First-principles data

Within r2SCAN+rVV10, C18H16S2 in P21/c, monoclinic (remark: doubtful) is found to have a hole conductivity effective mass (directional harmonic mean) of 2.720 m0.
Within r²SCAN, Cs2ThI2Br4 in C2/m, monoclinic (remark: doubtful) is found to have a hole conductivity effective mass (directional harmonic mean) of 2.126 m0.